Simulation summary

When fluorine replacing selenium in Ag2Al2Se3S (C2) (Wyckoff site 2a, x = 0, y = 0.71, z = 0) is calculated with r2SCAN with HSE06 band edges, the (−/+) level relative to the valence band maximum is 1.83 eV and the (−/+) level's depth below the conduction band minimum is 0.67 eV.

When interstitial oxygen in antimony(III) phosphate (P2_1/m) is calculated with HSE06, the (0/2+) level relative to the valence band maximum is 0.79 eV and the (0/2+) level's depth below the conduction band minimum is 4.67 eV.

When a vacancy on the fluorine sublattice in lithium hexafluorotantalate (R-3) is calculated with HSE06, the (0/+) level relative to the valence band maximum is 6.77 eV and the (0/+) level's depth below the conduction band minimum is 1.84 eV.

When interstitial hydrogen in MgCd4S5 (R3m) is calculated with HSE06, the (−/+) level relative to the valence band maximum is 1.96 eV and the (−/+) level's depth below the conduction band minimum is 0.43 eV.

We ran r2SCAN+rVV10 with HSE06 band edges on interstitial lithium in hafnium disulphide (R-3m) (remark: Its formation energy is below zero at every Fermi level, so either the crystal takes up this defect in bulk, or a competing phase that would limit it isn't listed) and found that its (0/+) level relative to the valence band maximum is 1.80 eV and its (0/+) level's depth below the conduction band minimum is 0.02 eV.

When lithium replacing zinc in MgZnSeS (R3m) is calculated with DD-RSH-CAM (remark: further charges may be stable), the (−/0) level relative to the valence band maximum is 0.64 eV and the (−/0) level's depth below the conduction band minimum is 3.22 eV.

When aluminum replacing tin in AgSnO(PO4) (C2/c) is calculated with r2SCAN with HSE06 band edges (remark: further charges may be stable), the (−/0) level relative to the valence band maximum is 1.50 eV and the (−/0) level's depth below the conduction band minimum is 1.69 eV.

When interstitial H in SrAl4O7 (C2/c) is calculated with r2SCAN with HSE06 band edges, the (−/+) level relative to the valence band maximum is 3.86 eV and the (−/+) level's depth below the conduction band minimum is 1.69 eV.

When a vacancy on the oxygen sublattice in Rb2Cd(SeO3)2 (R-3m) is calculated with DD-RSH-CAM, the (+/2+) level relative to the valence band maximum is 2.15 eV, the (+/2+) level's depth below the conduction band minimum is 5.36 eV, the (0/+) level relative to the valence band maximum is 3.51 eV, the (0/+) level's depth below the conduction band minimum is 4.00 eV, the (−/0) level relative to the valence band maximum is 6.20 eV and the (−/0) level's depth below the conduction band minimum is 1.30 eV.

We ran HSE06 on carbon replacing arsenic in Ca2MgAs2 (Cmc2_1) (Wyckoff site 4a, x = 0, y = 0.18, z = 0.75) (remark: further charges may be stable) and found that its (−/0) level relative to the valence band maximum is 0.53 eV and its (−/0) level's depth below the conduction band minimum is 1.37 eV.

We ran HSE06 on interstitial oxygen in α-PbO2-type stannic oxide (Pbcn) and found that its (+/2+) level relative to the valence band maximum is 1.25 eV, its (+/2+) level's depth below the conduction band minimum is 1.88 eV, its (0/+) level relative to the valence band maximum is 1.30 eV and its (0/+) level's depth below the conduction band minimum is 1.84 eV.

When chlorine replacing oxygen in β-lutetium pyrosilicate (8j, frac. coords. 0.24 0.15 0.22) is calculated with HSE06, the (−/+) level relative to the valence band maximum is 5.00 eV and the (−/+) level's depth below the conduction band minimum is 1.54 eV.

When a sulfur antisite on the oxygen site in La3ONS2 (C2/m) is calculated with HSE06, the (+/2+) level relative to the valence band maximum is 0.02 eV, the (+/2+) level's depth below the conduction band minimum is 2.91 eV, the (0/+) level relative to the valence band maximum is 0.51 eV and the (0/+) level's depth below the conduction band minimum is 2.41 eV.

When a vacancy on the tantalum sublattice in alumotantite (aluminium tantalate) is calculated with HSE06, the (4−/3−) level relative to the valence band maximum is 2.00 eV, the (4−/3−) level's depth below the conduction band minimum is 2.96 eV, the (5−/4−) level relative to the valence band maximum is 2.06 eV and the (5−/4−) level's depth below the conduction band minimum is 2.90 eV.

We ran r2SCAN with HSE06 band edges on fluorine replacing sulfur in Mg2GeS4 (Pnma) (Wyckoff position 8d at (0.17, 0.52, 0.25)) (remark: further charges may be stable) and found that its (−/+) level relative to the valence band maximum is 2.04 eV and its (−/+) level's depth below the conduction band minimum is 1.46 eV.

When Al vacancy in α-Al2O3 (R-3c) is calculated with r2SCAN (remark: the host may rearrange around v_Al(+1); v_Al can rearrange into a lower defect), the (0/+) level relative to the valence band maximum is 0.30 eV.